Simulation summary

HSE12s run on hexagonal VRuGe (P-6m2, #187) finished: lowest Γ-point phonon frequency excluding acoustic modes (imaginary reported as negative) = 67.07 cm-1
GGA-PBEsol run on LaScIr (P4/nmm) finished: lowest Γ-point phonon frequency excluding acoustic modes (imaginary reported as negative) = 38.56 cm-1
HISS run on hexagonal Zr2N2Se (P6_3/mmc, #194), (0001)-plane biaxial strain: +0.5% finished: lowest Γ-point phonon frequency excluding acoustic modes (imaginary reported as negative) = 73.43 cm-1
PET-OMat-S (machine-learned potential) run on orthorhombic Mn4TlAl (Cmmm, #65) finished: lowest Γ-point phonon frequency excluding acoustic modes (imaginary reported as negative) = 105.5 cm-1